Calculated properties

crystal, symmetry, theory, lowest optical phonon at the zone centre (negative if imaginary) [cm⁻¹]
AlInO4Zn, No. 74, MACE-MPA-0 (machine-learned potential), 98.43